Q: What does GGA-PBEsol give for S4 Te1 Zn5 [P3m1, trigonal]?
A: The volume is 21 Å3/atom.